First-principles data

[r2SCAN] CaFe4As3 (space group No. 62): interband ε2 (3 eV) = 9.1, interband ε2 (5 eV) = 8.1
[r2SCAN] SrLaIn2 (space group No. 123): interband ε2 (0.5 eV) = 38, interband ε2 (0.75 eV) = 16, interband ε2 (1 eV) = 19, interband ε2 (1.25 eV) = 25, interband ε2 (1.5 eV) = 25, interband ε2 (2 eV) = 23
[r2SCAN] WMo2Cr3 (space group No. 65): interband ε2 (0.5 eV) = 21, interband ε2 (0.75 eV) = 26, interband ε2 (1 eV) = 27, interband ε2 (1.25 eV) = 52, interband ε2 (1.5 eV) = 42, interband ε2 (2 eV) = 35
[r2SCAN] Pd2AgZn5 (space group No. 139): interband ε2 (0.5 eV) = 49, interband ε2 (0.75 eV) = 24, interband ε2 (1 eV) = 19, interband ε2 (1.25 eV) = 13, interband ε2 (1.5 eV) = 9.5, interband ε2 (2 eV) = 5.4
[r2SCAN] LaMnRuGe2 (space group I-4m2): interband ε2 (0.5 eV) = 9.7, interband ε2 (0.75 eV) = 18, interband ε2 (1 eV) = 29, interband ε2 (1.25 eV) = 23, interband ε2 (1.5 eV) = 20, interband ε2 (2 eV) = 18
[r2SCAN] MnRu2Zn (space group P4/mmm): interband ε2 (0.5 eV) = 52, interband ε2 (0.75 eV) = 58, interband ε2 (1 eV) = 50, interband ε2 (1.25 eV) = 53, interband ε2 (1.5 eV) = 41, interband ε2 (2 eV) = 25
[r2SCAN] ScZr4P5 (space group I4/mmm): interband ε2 (0.5 eV) = 35, interband ε2 (0.75 eV) = 16, interband ε2 (1 eV) = 11, interband ε2 (1.25 eV) = 7.1, interband ε2 (1.5 eV) = 7.0, interband ε2 (2 eV) = 7.7
[r2SCAN] BaPt3AuGa (space group No. 187): interband ε2 (3 eV) = 8.8, interband ε2 (5 eV) = 6.1
[r2SCAN] Mg3Au2 (space group No. 164): interband ε2 (3 eV) = 7.8, interband ε2 (5 eV) = 3.8
[r2SCAN] ordered Cr3Ga0.5Al0.5 (space group No. 200): interband ε2 (0.5 eV) = 46, interband ε2 (0.75 eV) = 37, interband ε2 (1 eV) = 22, interband ε2 (1.25 eV) = 16, interband ε2 (1.5 eV) = 19, interband ε2 (2 eV) = 18
[r2SCAN] BaLaRh2N2 (space group No. 115): interband ε2 (3 eV) = 7.2, interband ε2 (5 eV) = 5.2
[r2SCAN] HfZr5Ru4 (space group P4/mmm): interband ε2 (0.5 eV) = 82, interband ε2 (0.75 eV) = 47, interband ε2 (1 eV) = 38, interband ε2 (1.25 eV) = 33, interband ε2 (1.5 eV) = 27, interband ε2 (2 eV) = 26
[r2SCAN] Sc4RhZn2In (space group No. 166): interband ε2 (0.5 eV) = 69, interband ε2 (0.75 eV) = 48, interband ε2 (1 eV) = 21, interband ε2 (1.25 eV) = 18, interband ε2 (1.5 eV) = 17, interband ε2 (2 eV) = 14
[r2SCAN+rVV10] Sr3ZnAl (space group No. 63): interband ε2 (3 eV) = 4.4, interband ε2 (5 eV) = 3.6
[r2SCAN] Ti2Pd5Cu (space group No. 139): interband ε2 (0.5 eV) = 29, interband ε2 (0.75 eV) = 23, interband ε2 (1 eV) = 26, interband ε2 (1.25 eV) = 32, interband ε2 (1.5 eV) = 42, interband ε2 (2 eV) = 45
[r2SCAN] AgAu4Sb (space group No. 65): interband ε2 (0.5 eV) = 53, interband ε2 (0.75 eV) = 40, interband ε2 (1 eV) = 30, interband ε2 (1.25 eV) = 29, interband ε2 (1.5 eV) = 25, interband ε2 (2 eV) = 23
[r2SCAN] BaLaMg10 (space group No. 47): interband ε2 (3 eV) = 7.7, interband ε2 (5 eV) = 1.8
[r2SCAN] InNbSeS (space group No. 156): interband ε2 (3 eV) = 11, interband ε2 (5 eV) = 7.8
[r2SCAN] D03 Ni3Sb: interband ε2 (0.5 eV) = 8.0, interband ε2 (0.75 eV) = 11, interband ε2 (1 eV) = 14, interband ε2 (1.25 eV) = 13, interband ε2 (1.5 eV) = 10, interband ε2 (2 eV) = 7.5
[r2SCAN] MgGa6Sn2 (space group No. 12): interband ε2 (3 eV) = 8.2, interband ε2 (5 eV) = 2.1
[r2SCAN] BaPtAl4 (space group No. 51): interband ε2 (3 eV) = 17, interband ε2 (5 eV) = 5.8
[r2SCAN] RhPt14Sb (space group No. 65): interband ε2 (0.5 eV) = 133, interband ε2 (0.75 eV) = 70, interband ε2 (1 eV) = 46, interband ε2 (1.25 eV) = 34, interband ε2 (1.5 eV) = 28, interband ε2 (2 eV) = 19
[r2SCAN] Hf3NiIr2Zn2Al (space group Amm2): interband ε2 (3 eV) = 15, interband ε2 (5 eV) = 11
[r2SCAN] Sc4InC2S (space group P-6m2): interband ε2 (3 eV) = 8.2, interband ε2 (5 eV) = 8.0